{"compound": "S4I2O15", "space_group": "P1", "method": "r2SCAN+rVV10 and r2SCAN", "Frohlich coupling strength for holes": 5.96, "averaged LO-phonon energy ELO [meV]": 54}
{"compound": "B2 S5 Sr2", "space_group": "P1, no. 1", "method": "r2SCAN+rVV10 and r2SCAN", "Frohlich coupling strength for holes": 2.93, "polaron binding energy for holes [meV]": 87, "polaron mass for holes [m_e]": 2.1, "averaged LO-phonon energy ELO [meV]": 29}
{"compound": "Ca5Se4S", "space_group": "Immm", "method": "r2SCAN+rVV10 and r2SCAN", "Frohlich coupling strength for holes": 1.65, "polaron binding energy for holes [meV]": 59, "polaron mass for holes [m_e]": 0.82, "averaged LO-phonon energy ELO [meV]": 35}
{"compound": "O5 Tb2 Ti1", "space_group": "Pnma, no. 62", "method": "r2SCAN meta-GGA", "Frohlich coupling strength for holes": 3.86, "polaron binding energy for holes [meV]": 293, "averaged LO-phonon energy ELO [meV]": 73}
{"compound": "Cl1 O3 Se1 Tm1", "space_group": "Pnma, no. 62", "method": "r2SCAN meta-GGA", "Frohlich coupling strength for holes": 6.83, "averaged LO-phonon energy ELO [meV]": 44}
{"compound": "Sc2 Te3", "space_group": "P-31c, no. 163", "method": "r2SCAN+rVV10 and r2SCAN", "Frohlich coupling strength for holes": 0.419, "polaron binding energy for holes [meV]": 12, "polaron mass for holes [m_e]": 0.28, "averaged LO-phonon energy ELO [meV]": 30}
{"compound": "WMo3Te4Se4", "space_group": "P3m1", "method": "r2SCAN+rVV10 and r2SCAN", "Frohlich coupling strength for holes": 0.082, "polaron binding energy for holes [meV]": 2.6, "polaron mass for holes [m_e]": 1.3}
{"compound": "Ca5 F22 Zr3", "space_group": "P21212, no. 18", "method": "r2SCAN meta-GGA", "Frohlich coupling strength for holes": 17.0, "averaged LO-phonon energy ELO [meV]": 54}